crystal & space group & theory & result \\
\hline
BS & P-3m1 & r²SCAN+D3(BJ) & unit cell volume 55.13 Å³; number of formula units Z 2; volume per atom 13.78 Å³ \\
Ga2AlB2P5 & R3m & HSE & unit cell volume (hexagonal axes) 503.1 Å³; number of atoms in the cell 30; volume per atom 16.77 Å³ \\
Nb11W & Cmmm & HSE12s & unit cell volume (Z = 2) 422.6 Å³ \\
Hg2Cd2S3Te & P4mm & GGA-PBEsol & conventional cell volume 185.4 Å³; number of atoms in the cell 8 \\
InCl & I4/mmm & rev-vdW-DF2 & unit cell volume (Z = 4) 268.7 Å³; volume per atom 33.59 Å³ \\
Sr2YO3 & C2/m & MACE-MPA-0 (machine-learned potential) & unit-cell volume (12 atoms) 202.1 Å³ \\
L12 Fe3Pd & Pm-3m & GGA-PBE & unit-cell volume 52.35 Å³; number of atoms in the cell 4; volume per atom 13.09 Å³ \\
B20 CoGe & P213 & GGA-PBEsol & cell volume V 95.79 Å³; number of formula units Z 4 \\
NbMo2 & Fd-3m & mBEEF & unit-cell volume (24 atoms) 402.7 Å³ \\
BaCuSn3 & I4mm & r²SCAN & unit cell volume 269.2 Å³; number of formula units Z 2 \\
Ag2MnV2O8 & Cm & r²SCAN+U & volume of the conventional unit cell (26 atoms) 340.9 Å³ \\
Hf2IrIn & P4/mmm & r²SCAN & conventional cell volume 77.40 Å³; number of formula units Z 1; volume per atom 19.35 Å³ \\
WC-type ZrTe & - & HSE & volume of the conventional unit cell 47.46 Å³; number of atoms in the cell 2 \\
CoAgNi6 & P2/m & EAM (force field) & volume of the unit cell 94.85 Å³; number of formula units Z 1 \\
Hf2TaRh & P4/mmm & r²SCAN & volume of the unit cell 73.84 Å³; number of formula units Z 1; volume per atom 18.46 Å³ \\
WMo & Ama2 & EAM (force field) & volume of the unit cell 264.7 Å³; number of formula units Z 8 \\
FePtPdNi & Pmm2 & GGA-PBE & cell volume (12 atoms) 163.9 Å³ \\
C4O2Se4 & P21/c & HSE06+D3 & unit cell volume (Z = 2) 408.3 Å³; volume per atom 20.42 Å³ \\
Au2GaAl3 & R3m & r²SCAN & unit cell volume (hexagonal axes) 327.2 Å³; number of formula units Z 3; volume per atom 18.18 Å³ \\
Li2MgO2 & Fdd2 & r²SCAN & unit cell volume (40 atoms) 394.8 Å³ \\
Co3Sn7 & Im-3m & r²SCAN & volume of the unit cell (40 atoms) 771.2 Å³ \\
Sc5RhPt4 & P4/mmm & PET-OMAD-S (machine-learned potential) & volume of the conventional unit cell 170.6 Å³; number of atoms in the cell 10 \\
Fe2Co3Ge & P-3m1 & r²SCAN & volume of the unit cell 69.63 Å³; number of formula units Z 1 \\
NbW2 & Fmmm & GGA-PBE & conventional cell volume 200.0 Å³; number of formula units Z 4; volume per atom 16.67 Å³ \\